{"compound": "CaPd4In3", "space_group": "P4/mmm", "method": "DFT-r2SCAN", "⟨V_Bader⟩(Ca) [Å³]": 12.1, "⟨V_Bader⟩(Pd) [Å³]": 20.3, "⟨V_Bader⟩(In) [Å³]": 17.6}
{"compound": "LiAuC2", "space_group": "P-6m2", "method": "PET-MAD-S 1.6 (machine-learned potential)", "ΔHf [eV/atom]": 0.15}
{"compound": "Cr3(PO4)2", "space_group": "P21/c", "system": "600 K", "method": "r²SCAN+U", "phonon frequency below which 50% of the heat is carried [cm-1]": 72, "phonon frequency below which 90% of the heat is carried [cm-1]": 209}
{"compound": "BeThN2", "space_group": "Cmcm", "method": "DFT-r2SCAN", "conduction-band density-of-states effective mass [m₀]": 0.48, "NC (300 K) [per cm³]": 8.3e+18, "energy separation to the next conduction band [eV]": 2.06, "hole eff. mass [m₀]": 0.52, "mdh* [m₀]": 1.2, "valence-band effective DOS at 300 K [per cm³]": 3.4e+19}
{"compound": "CdAl4As4Se", "space_group": "R3m", "system": "C incorporated on the As sublattice (C_As), 3a position with (x, y, z) = (0, 0, 0.85)", "method": "r²SCAN with HSE06 band edges", "E(-/0) - E_VBM [eV]": 0.09, "E_CBM - E(-/0) [eV]": 2.15}
{"compound": "Sr4Fe3MoO12", "space_group": "Im-3m", "method": "r²SCAN+U", "E_hull [meV atom⁻¹]": 14, "crystallographic density Dx [g/cm3]": 5.54}
{"compound": "TlInGa2Cl8", "space_group": "P-3", "method": "r²SCAN+rVV10 shifted to the HSE06 gap", "long-wavelength limit of the optical refractive index n∞": 1.82, "electronic dielectric constant": 3.30, "real refractive index (589 nm)": 1.86, "optical birefringence (λ → ∞)": 0.032, "birefringence (λ = 589 nm)": 0.036, "Abbe number Vd": 26}
{"compound": "NbHTe2", "space_group": "R3m", "method": "r²SCAN+rVV10 shifted to the HSE06 gap", "refractive index for 589 nm light polarised normal to the c axis": 5.08, "c-axis refractive index at 589 nm": 4.04}